Computed values

compound; space group; method; result
AgNa2PaS4; P2/m; r2SCAN; "energy above hull 28 meV/atom; cohesive energy 4.29 eV/atom; density 4.82 g/cm³; formation energy with spin-orbit coupling -1.396 eV/atom"
Cl4GaIMn; C2/m; r2SCAN+U+rVV10; "energy above hull 68 meV/atom; density 3.08 g/cm³; formation energy with spin-orbit coupling -1.231 eV/atom"
BaAl2Se2S2; Cccm; r2SCAN+rVV10; "energy above hull 7 meV/atom; cohesive energy 4.66 eV/atom; density 3.63 g/cm³"
BiMgO5Ta; P21/c; r2SCAN; "energy above hull 90 meV/atom; cohesive energy 5.75 eV/atom; density 6.80 g/cm³; formation energy with spin-orbit coupling -2.418 eV/atom"
C12H11IN2O; P-1; r2SCAN+rVV10; "energy above hull 231 meV/atom; cohesive energy 4.97 eV/atom; density 1.93 g/cm³; formation energy with spin-orbit coupling -0.078 eV/atom"
KFe4HC13O13; Cc; r2SCAN+rVV10; "energy above hull 396 meV/atom; cohesive energy 5.73 eV/atom; density 2.36 g/cm³"
F8Li2PuU; I-4; r2SCAN+U; "energy above hull 48 meV/atom; density 6.66 g/cm³"
C8H4F4O; P21/c; r2SCAN+rVV10; "energy above hull 281 meV/atom; cohesive energy 5.18 eV/atom; density 1.81 g/cm³"
Fr3BeCl5; I4/mcm; r2SCAN+rVV10; "energy above hull 5 meV/atom; density 4.73 g/cm³; formation energy with spin-orbit coupling -2.165 eV/atom"
AlH2Rb; Pnma; r2SCAN; "energy above hull 3 meV/atom; cohesive energy 2.50 eV/atom; density 2.26 g/cm³"
CaHgO4Pb; P2/m; r2SCAN; "energy above hull 37 meV/atom; cohesive energy 3.87 eV/atom; density 8.68 g/cm³; formation energy with spin-orbit coupling -1.441 eV/atom"
BaNpO4Rb; I4mm; r2SCAN+U; "energy above hull 0.0 meV/atom; density 6.63 g/cm³"